Computed values

SrTiNiAs2 in I-4m2 by PBEsol+DMFT => Sommerfeld coefficient 1.195 mJ/(mol K²)
MoP2 in C2/m, monoclinic by PBEsol+DMFT => Sommerfeld coefficient 1.785 mJ/(mol K²)
Pd3Cu in Pmmm, orthorhombic by PBEsol+DMFT => Sommerfeld coefficient 15.960 mJ/(mol K²)
NbTi2Te6 in C2/m, monoclinic, 2D slab, thickness of 2 layers by PBEsol+DMFT => Sommerfeld coefficient 16.173 mJ/(mol K²)
NiNbTe in P3m1, trigonal by PBEsol+DMFT => Sommerfeld coefficient 7.071 mJ/(mol K²)
HfCoZn in Cmcm by PBEsol+DMFT => Sommerfeld coefficient 4.233 mJ/(mol K²)
IrCo2PdGa4 in C2/m, C2/m order by PBEsol+DMFT => Sommerfeld coefficient 21.568 mJ/(mol K²)
RuIr2Co2 in R-3m, rhombohedral, (0001) surface, 10.5 Å thick layer by PBEsol+DMFT => Sommerfeld coefficient 47.005 mJ/(mol K²)